Calculated properties

* Mn2NbTe3 (P21/m): r²SCAN+rVV10 sizes of spin moments (with spin-orbit coupling, Nb) 1.11 μB
* AuCa4N2 (Cmcm, #63): DFT (r2SCAN) states at Fermi level with spin-orbit coupling 0.29 per eV per atom
* SrCuTeO6 (P-31c), +2.4% biaxial strain in the (0001) plane: DFT (r2SCAN) lattice constant a 5.224 Å, lattice constant c 10.58 Å, density 4.978 g/cm³, mean distance to the nearest neighbour 2.004 Å, shortest distance from Te to its first shell of neighbours 1.931 Å, longest distance from Te to its first shell of neighbours 1.931 Å
* TiSrO3 (P4mm, #99), (100) surface, terminated by a half layer of TiO2 over SrO, from the bulk band edges: hybrid DFT (HSE06) surface electron affinity 3.07 eV [experiment: TiSrO3 (Pm-3m): surface electron affinity = 3.9 eV]